DFT results

compound & space group & functional & V/N [Å^3/atom] \\
\hline
Au$_{3}$Sn$_{2}$ & #43 & r²SCAN & 21.2 \\